{"compound": "Cu2CdGeTe2S2", "space_group": "C2", "method": "r²SCAN", "cell volume (Z = 2) [Å³]": 381.6, "volume per atom [Å³]": 23.85}
{"compound": "BaZrN2", "space_group": "I-42d", "method": "SOGGA", "cell volume [Å³]": 298.4, "number of formula units Z": 4}
{"compound": "Co2Fe2Pt", "space_group": "R3m, no. 160", "method": "GGA-PBEsol", "cell volume (hexagonal axes, 15 atoms) [Å³]": 180.4}
{"compound": "IrMg2Rh9", "space_group": "P4/mmm, no. 123", "method": "r²SCAN", "cell volume [Å³]": 169.1, "number of atoms in the cell": 12, "volume per atom [Å³]": 14.09}